Simulation summary

GaAs in P4$_2$/mnm, no. 136 was studied in LAK, where its volume of the conventional unit cell equals 201.4 Å³ and its number of formula units Z equals 4.
ZrS$_2$ in P4$_2$/nmc, no. 137 was studied in r²SCAN, where its volume of the conventional unit cell (6 atoms) equals 124.8 Å³ and its volume per atom equals 20.81 Å³.
BaLaGeSn in Amm2 was studied in r2SCAN+D3(BJ), where its volume of the conventional unit cell (Z = 2) equals 258.4 Å³.
Ti$_3$Nb$_2$Ge$_4$ in Pnma, no. 62 was studied in r²SCAN, where its volume of the conventional unit cell equals 576.7 Å³, its number of formula units Z equals 4 and its volume per atom equals 16.02 Å³.
W2MoS4Te2 in Cm was studied in PET-OMat-S+D3(BJ) (machine-learned potential), where its volume of the conventional unit cell (18 atoms) equals 355.5 Å³.
Within GGA-PBEsol, Rb$_2$TaNbO$_6$ in Fm-3m, no. 225 is found to have a volume of the conventional unit cell of 522.4 Å³ and a number of formula units Z of 4.
Within GGA-PBEsol, CdHgSSe in P3m1, no. 156 is found to have a volume of the conventional unit cell of 107.5 Å³, a number of formula units Z of 1 and a volume per atom of 26.87 Å³.
RbTiTaO5 in Pnma was studied in HSE, where its volume of the conventional unit cell (Z = 4) equals 474.9 Å³ and its volume per atom equals 14.84 Å³.